Simulation summary

Task: estimate the r2SCAN + SOC result for Ba₄MnAs₄ [P4₂/nmc, no. 137].
Answer: MAE/V 0.40 MJ/m³, MCA energy 0.76 meV per magnetic atom and spin magnetization 0.12 T

Q: What does r2SCAN + SOC give for V₅Fe [Cmmm, no. 65]?
A: The MAE/V is 0.076 MJ/m³ and the MCA energy is 0.018 meV per magnetic atom.

Task: estimate the r2SCAN + SOC result for TaVPd₄ [Pmmm, no. 47].
Answer: MAE/V 0.29 MJ/m³ and MCA energy 0.16 meV per magnetic atom

Q: What does r2SCAN + SOC give for SrFeP [P4/nmm, no. 129]?
A: The MAE/V is 0.45 MJ/m³ and the MCA energy is 0.19 meV per magnetic atom.